ScIr2Si2 [#129]; DFT (r2SCAN); imaginary part of the dielectric constant due to interband transitions at 0.5 eV: 52; imaginary part of the dielectric constant due to interband transitions at 0.75 eV: 35; imaginary part of the dielectric constant due to interband transitions at 1 eV: 40; imaginary part of the dielectric constant due to interband transitions at 1.25 eV: 26; imaginary part of the dielectric constant due to interband transitions at 1.5 eV: 19; imaginary part of the dielectric constant due to interband transitions at 2 eV: 16
Y2Rh6P [#225]; DFT (r2SCAN); imaginary part of the dielectric constant due to interband transitions at 0.5 eV: 52; imaginary part of the dielectric constant due to interband transitions at 0.75 eV: 28; imaginary part of the dielectric constant due to interband transitions at 1 eV: 14; imaginary part of the dielectric constant due to interband transitions at 1.25 eV: 19; imaginary part of the dielectric constant due to interband transitions at 1.5 eV: 26; imaginary part of the dielectric constant due to interband transitions at 2 eV: 28
Y3RhIr2 [#123]; DFT (r2SCAN); imaginary part of the dielectric constant due to interband transitions at 0.5 eV: 118; imaginary part of the dielectric constant due to interband transitions at 0.75 eV: 69; imaginary part of the dielectric constant due to interband transitions at 1 eV: 41; imaginary part of the dielectric constant due to interband transitions at 1.25 eV: 27; imaginary part of the dielectric constant due to interband transitions at 1.5 eV: 18; imaginary part of the dielectric constant due to interband transitions at 2 eV: 9.4
RhPt2Ge4 [#166]; DFT (r2SCAN); imaginary part of the dielectric constant due to interband transitions at 3 eV: 15; imaginary part of the dielectric constant due to interband transitions at 5 eV: 8.6